{"compound": "iron monoaluminide (FeAl)", "space_group": "P4/mmm", "method": "DFT (r2SCAN)", "remark": "metallic, and in good metals electrons carry most of the heat", "bulk over shear modulus": 1.94, "longitudinal sound speed [km/s]": 5.85, "transverse sound speed [km/s]": 3.23, "mean sound speed [km/s]": 3.60, "Debye temperature [K]": 461, "minimum lattice thermal conductivity [W/(m K)]": 1.3}